Computed values

formula	symmetry	system	theory	work function [eV]
BaMgBe₄ intermetallic	P6/mmm	(10-13) surface	DFT-PBEsol	3.24